Calculated properties

crystal & symmetry & functional & remark & result \\
\hline
KVAsI6 & P312 & r²SCAN+U+rVV10 & - & formation energy relative to the convex hull 42 meV per atom; mass density 4.38 g/cm³; formation energy per atom including spin-orbit coupling -0.667 eV atom⁻¹ \\
monoclinic AlH5 (aluminum hydride) & P2/m & r²SCAN+rVV10 & - & formation energy relative to the convex hull 35 meV per atom; E_coh 2.59 eV atom⁻¹; mass density 0.95 g/cm³ \\
orthorhombic RbCuInF6 (rubidium copper indium fluoride) & Imma & r²SCAN+U & - & formation energy relative to the convex hull 30 meV per atom; mass density 4.11 g/cm³ \\
KTl3U2S6 & C2/m & r²SCAN+rVV10 & - & formation energy relative to the convex hull 40 meV per atom; E_coh 4.47 eV atom⁻¹; mass density 6.60 g/cm³; formation energy per atom including spin-orbit coupling -1.224 eV atom⁻¹ \\
orthorhombic CoWO3F2 & Cmcm & r²SCAN+U & - & formation energy relative to the convex hull 17 meV per atom; mass density 6.15 g/cm³ \\
monoclinic HgAsCl3 & P21/c & r²SCAN+rVV10 & - & formation energy relative to the convex hull 130 meV per atom; E_coh 2.20 eV atom⁻¹; mass density 4.45 g/cm³; formation energy per atom including spin-orbit coupling -0.634 eV atom⁻¹ \\
Tb7NiI12 & R-3 & r²SCAN+rVV10 & 4f levels left out & formation energy relative to the convex hull 0.0 meV per atom; mass density 6.24 g/cm³; total magnetization excluding 4f moments 0.00 μB per formula unit \\
trigonal magnesium thiochromite & P-3m1 & r²SCAN+rVV10 & - & formation energy relative to the convex hull 89 meV per atom; E_coh 4.25 eV atom⁻¹; mass density 3.49 g/cm³ \\
rhombohedral Na2PbGeCl6 & R3 & r²SCAN+rVV10 & - & formation energy relative to the convex hull 49 meV per atom; E_coh 3.27 eV atom⁻¹; mass density 3.31 g/cm³; formation energy per atom including spin-orbit coupling -1.507 eV atom⁻¹ \\
monoclinic C6H4Cl2CuN2S & P21/m & r²SCAN+rVV10 & - & formation energy relative to the convex hull 264 meV per atom; E_coh 4.79 eV atom⁻¹; mass density 2.29 g/cm³ \\
monoclinic NaLi2CrCl6 (sodium lithium chromium chloride) & C2/c & r²SCAN+U & - & formation energy relative to the convex hull 32 meV per atom; mass density 2.28 g/cm³ \\
La8Ga2Ti2O19 & Pm & r2SCAN & - & formation energy relative to the convex hull 52 meV per atom; E_coh 6.65 eV atom⁻¹; mass density 5.54 g/cm³ \\